First-principles data

r²SCAN+rVV10 gives rubidium yttrium hafnium sulfide (Rb₃Y₃HfS₈) [R3̄m] a mean electron effective mass of 0.65 m_e.

HSE03+SOC predicts that Ca3Ag2F8 [P2/m] has a mean electron effective mass of 0.93 m_e.

r²SCAN+U gives potassium lead hexanitronickelate(II) (K₂PbNi(NO₂)₆) [Fm3̄] a mean electron effective mass of 6.00 m_e.

r²SCAN+rVV10 gives La₂H₂I₃Cl [P3m1] a mean electron effective mass of 1.90 m_e.

r²SCAN+rVV10 predicts that silver scandium uranium selenide (AgScUSe₄) [Imma] has a mean electron effective mass of 5.20 m_e.

r²SCAN+rVV10 predicts that palladium telluride (Pd₂Te₃) [Cmcm] has a mean electron effective mass of 0.45 m_e.

r²SCAN+rVV10 predicts that rubidium tantalum chloride (RbTaCl₆) [C2/c] has a mean electron effective mass of 3.10 m_e.

PBEsol+D3 predicts that Al₄Se₃S₃ [Cm] (remark: doubtful) has a mean electron effective mass of 0.40 m_e.

r²SCAN+rVV10 predicts that cesium terbium neptunium sulfide (Cs₃Tb₃NpS₈) [R3̄m] has a mean electron effective mass of 3.90 m_e.

r2SCAN gives YBiSiO₅ [Pbca] a mean electron effective mass of 1.20 m_e.

rVV10 predicts that a free-standing 2D crystal of bismuth selenoiodide (BiSeI) [P2₁/m] (number of layers: 1) has a mean electron effective mass of 0.23 m_e.

r2SCAN gives Li2CdSiSe2STe [Cm] a mean electron effective mass of 0.22 m_e.